Simulation summary

crystal	symmetry	theory	remark	formation energy per atom [eV/atom]
barium mercury germanide BaHgGe	P6₃/mmc	r²SCAN	-	-0.6
cadmium lead sulfide Cd₂PbS₃	P3̄m1	HSE06	doubtful: it includes the strain energy of another functional's geometry	-0.6
Mg3CuGa3Ge2	P-62m	MACE-MPA-0 (machine-learned potential)	-	-0.1
intermetallic La₅AgZn₄	P4/mmm	r²SCAN	-	-0.3